DFT results

Q: What does r2SCAN+rVV10 give for C₂₆H₃₉Cl₂N₂O₄Sc (space group C2, #5)?
A: The elastic constant (C44) is 4.2 GPa, the elastic constant (C55) is 6.9 GPa, the elastic constant (C66) is 5.1 GPa, the elastic constant (C15) is -2.3 GPa, the elastic constant (C25) is 1.5 GPa and the elastic constant (C35) is -2.2 GPa.

Task: estimate the r2SCAN meta-GGA result for YbNi4As2 (space group P42/mnm).
Answer: elastic constant (C11) 205 GPa, elastic constant (C12) 110 GPa, elastic constant (C13) 123 GPa, elastic constant (C33) 253 GPa, elastic constant (C44) 80.7 GPa and elastic constant (C66) 80.3 GPa

Q: What does r2SCAN+rVV10 and r2SCAN give for SbAsP2 (space group Cm)?
A: The elastic constant (C46) is -8.5 GPa.

Task: estimate the r2SCAN meta-GGA result for RhRuTe₄ (space group P2₁/c, #14).
Answer: elastic constant (C44) 56.7 GPa, elastic constant (C55) 58.9 GPa, elastic constant (C66) 57.5 GPa, elastic constant (C15) -1.8 GPa, elastic constant (C25) -1.7 GPa and elastic constant (C35) 1.6 GPa

Task: estimate the r2SCAN meta-GGA result for ZrSi₂O₆ (space group C2/c, #15).
Answer: elastic constant (C46) -7.3 GPa

Task: estimate the r2SCAN+U result for V₂F₇ (space group C2/c, #15).
Answer: elastic constant (C11) 118 GPa, elastic constant (C12) 21.7 GPa, elastic constant (C13) 39.5 GPa, elastic constant (C22) 11.9 GPa, elastic constant (C23) 17.0 GPa and elastic constant (C33) 121 GPa

Task: estimate the r2SCAN+rVV10 result for Ba₂SiTe₅ (space group Cm, #8).
Answer: elastic constant (C44) 4.3 GPa, elastic constant (C55) 1.5 GPa, elastic constant (C66) 11.9 GPa, elastic constant (C15) -3.0 GPa, elastic constant (C25) 0.8 GPa and elastic constant (C35) -6.5 GPa

Q: What does r2SCAN+rVV10 give for NH₄Sn(SO₄)F (space group P2₁/c, #14)?
A: The elastic constant (C11) is 49.8 GPa, the elastic constant (C12) is 18.3 GPa, the elastic constant (C13) is 23.6 GPa, the elastic constant (C22) is 30.8 GPa, the elastic constant (C23) is 17.4 GPa and the elastic constant (C33) is 52.1 GPa.

Task: estimate the r2SCAN+rVV10 and r2SCAN result for BaAu₂SnSe₄ (space group C222₁, #20).
Answer: elastic constant (C44) 9.0 GPa, elastic constant (C55) 19.8 GPa and elastic constant (C66) 16.1 GPa

Task: estimate the r2SCAN meta-GGA result for Ti₂Pd₆Pt (space group C2/m, #12).
Answer: elastic constant (C11) 288 GPa, elastic constant (C12) 168 GPa, elastic constant (C13) 135 GPa, elastic constant (C22) 249 GPa, elastic constant (C23) 179 GPa and elastic constant (C33) 292 GPa

Q: What does r2SCAN meta-GGA give for Sr₂Pd₂Al (space group Fdd2, #43)?
A: The elastic constant (C11) is 79.3 GPa, the elastic constant (C12) is 45.2 GPa, the elastic constant (C13) is 35.6 GPa, the elastic constant (C22) is 92.0 GPa, the elastic constant (C23) is 38.9 GPa and the elastic constant (C33) is 78.6 GPa.

Task: estimate the r2SCAN meta-GGA result for La4Al2O9 (space group P21/c).
Answer: elastic constant (C46) 1.0 GPa

Task: estimate the r2SCAN+rVV10 and r2SCAN result for GeF₂ (space group P2₁2₁2₁, #19).
Answer: elastic constant (C44) 15.4 GPa, elastic constant (C55) 8.6 GPa and elastic constant (C66) 16.9 GPa

Task: estimate the r2SCAN meta-GGA result for Cu₃VTe₂S₂ (space group Cmm2, #35).
Answer: elastic constant (C44) 20.4 GPa, elastic constant (C55) 19.5 GPa and elastic constant (C66) 27.7 GPa

Task: estimate the r2SCAN meta-GGA result for hambergite (Be₂(BO₃)(OH)).
Answer: elastic constant (C44) 71.8 GPa, elastic constant (C55) 91.8 GPa and elastic constant (C66) 50.8 GPa

Q: What does r2SCAN meta-GGA give for Zr₃Pd₃Sb₄ (space group I-43d, #220)?
A: The elastic constant (C11) is 191 GPa, the elastic constant (C12) is 88.7 GPa and the elastic constant (C44) is 47.3 GPa.

Q: What does r2SCAN+rVV10 give for C6H18Cl2N2O2 (space group P-1)?
A: The elastic constant (C11) is 30.1 GPa, the elastic constant (C12) is 16.6 GPa, the elastic constant (C13) is 12.7 GPa, the elastic constant (C22) is 24.3 GPa, the elastic constant (C23) is 12.1 GPa and the elastic constant (C33) is 30.4 GPa.

Q: What does r2SCAN meta-GGA give for Sc₄CuAgAu₂ (space group R-3m, #166)?
A: The elastic constant (C11) is 167 GPa, the elastic constant (C12) is 79.5 GPa, the elastic constant (C13) is 68.4 GPa, the elastic constant (C33) is 177 GPa, the elastic constant (C44) is 36.4 GPa and the elastic constant (C14) is -11.2 GPa.

Task: estimate the r2SCAN meta-GGA result for Nb₄Co₅Sb₅ (space group I-4, #82).
Answer: elastic constant (C16) 5.3 GPa

Q: What does r2SCAN meta-GGA give for Y₂GeO₅ (space group P2₁/c, #14)?
A: The elastic constant (C11) is 215 GPa, the elastic constant (C12) is 117 GPa, the elastic constant (C13) is 44.1 GPa, the elastic constant (C22) is 269 GPa, the elastic constant (C23) is 93.4 GPa and the elastic constant (C33) is 190 GPa.

Task: estimate the r2SCAN meta-GGA result for Sc₄ZrRh₅ (space group P4/mmm, #123).
Answer: elastic constant (C11) 189 GPa, elastic constant (C12) 107 GPa, elastic constant (C13) 137 GPa, elastic constant (C33) 185 GPa, elastic constant (C44) 55.0 GPa and elastic constant (C66) 55.8 GPa

Q: What does r2SCAN meta-GGA give for cubic elpasolite Rb₂NaHoF₆?
A: The elastic constant (C11) is 83.5 GPa, the elastic constant (C12) is 20.8 GPa and the elastic constant (C44) is 19.3 GPa.

Q: What does r2SCAN meta-GGA give for SmAsO4 (space group I41/amd)?
A: The elastic constant (C11) is 244 GPa, the elastic constant (C12) is 39.1 GPa, the elastic constant (C13) is 91.7 GPa, the elastic constant (C33) is 312 GPa, the elastic constant (C44) is 56.1 GPa and the elastic constant (C66) is 14.7 GPa.

Q: What does r2SCAN meta-GGA give for Mn₂FeAuN (space group P4/mmm, #123)?
A: The elastic constant (C11) is 278 GPa, the elastic constant (C12) is 86.1 GPa, the elastic constant (C13) is 109 GPa, the elastic constant (C33) is 332 GPa, the elastic constant (C44) is 53.5 GPa and the elastic constant (C66) is 87.8 GPa.